First-principles data

DFT (r2SCAN) run on neodymium oxysulfide (P-3m1, no. 164), temp. 600 K finished: median phonon MFP for thermal transport = 34 nm, median speed of heat-carrying phonons = 2.7 km s⁻¹, median τ_ph (heat carriers) = 11 ps
DFT (r2SCAN) run on SnCrAuSe3 (Cmcm, no. 63), temp. 300 K finished: median phonon MFP for thermal transport = 36 nm, median speed of heat-carrying phonons = 1.6 km s⁻¹, median τ_ph (heat carriers) = 22 ps
DFT (r2SCAN) run on BiCa2SbO6 (R3, no. 146), temp. 300 K finished: median phonon MFP for thermal transport = 45 nm, median speed of heat-carrying phonons = 2.7 km s⁻¹, median τ_ph (heat carriers) = 12 ps
DFT (r2SCAN) run on CrBaS2 (P4/nmm, no. 129), temp. 300 K finished: median phonon MFP for thermal transport = 13 nm, median speed of heat-carrying phonons = 2.0 km s⁻¹, median τ_ph (heat carriers) = 6.5 ps
r²SCAN+U run on Ba2FeGe2O7 (P-421m), at 300 K finished: median phonon MFP for thermal transport = 20 nm, median speed of heat-carrying phonons = 2.2 km s⁻¹, median τ_ph (heat carriers) = 5.7 ps
DFT (r2SCAN) run on Tb2OS2 (P21/c, no. 14), temp. 600 K finished: median phonon MFP for thermal transport = 20 nm, median speed of heat-carrying phonons = 2.3 km s⁻¹, median τ_ph (heat carriers) = 7.6 ps
r²SCAN+rVV10 run on VSr2S4 (Pnn2, no. 34), temp. 300 K finished: median phonon MFP for thermal transport = 11 nm, median speed of heat-carrying phonons = 2.0 km s⁻¹, median τ_ph (heat carriers) = 4.6 ps
DFT (r2SCAN) run on Ti2Zn2SrO7 (Imm2, no. 44), temp. 300 K finished: median phonon MFP for thermal transport = 31 nm, median speed of heat-carrying phonons = 3.5 km s⁻¹, median τ_ph (heat carriers) = 8.2 ps
r²SCAN+U run on Co2TeO3 (C2/c, no. 15), temp. 600 K finished: median phonon MFP for thermal transport = 17 nm, median speed of heat-carrying phonons = 2.4 km s⁻¹, median τ_ph (heat carriers) = 5.9 ps
DFT (r2SCAN) run on KSi2N3 (Cmc21, no. 36), temp. 300 K finished: median phonon MFP for thermal transport = 160 nm, median speed of heat-carrying phonons = 5.3 km s⁻¹, median τ_ph (heat carriers) = 28 ps
DFT (r2SCAN) run on NaTiO(PO4) (P21/c), at 300 K finished: median phonon MFP for thermal transport = 3.6 nm, median speed of heat-carrying phonons = 3.3 km s⁻¹, median τ_ph (heat carriers) = 1.1 ps
DFT (r2SCAN) run on Ta3LuO9 (Pnma, no. 62), temp. 300 K finished: median phonon MFP for thermal transport = 24 nm, median speed of heat-carrying phonons = 2.5 km s⁻¹, median τ_ph (heat carriers) = 8.1 ps
r²SCAN+rVV10 run on TaAgCaS4 (Cmcm, no. 63), temp. 300 K finished: median phonon MFP for thermal transport = 4.0 nm, median speed of heat-carrying phonons = 1.5 km s⁻¹, median τ_ph (heat carriers) = 2.5 ps
DFT (r2SCAN) run on IrMgAgF6 (P-31c, no. 163), temp. 600 K finished: median phonon MFP for thermal transport = 3.8 nm, median speed of heat-carrying phonons = 1.7 km s⁻¹, median τ_ph (heat carriers) = 2.3 ps
r²SCAN+rVV10 run on ZnAg2SiTe4 (I-42m, no. 121), temp. 300 K finished: median phonon MFP for thermal transport = 13 nm, median speed of heat-carrying phonons = 1.6 km s⁻¹, median τ_ph (heat carriers) = 10 ps
DFT (r2SCAN) run on ZnSrF4 (I41/a, no. 88), temp. 300 K finished: median phonon MFP for thermal transport = 6.3 nm, median speed of heat-carrying phonons = 2.2 km s⁻¹, median τ_ph (heat carriers) = 2.7 ps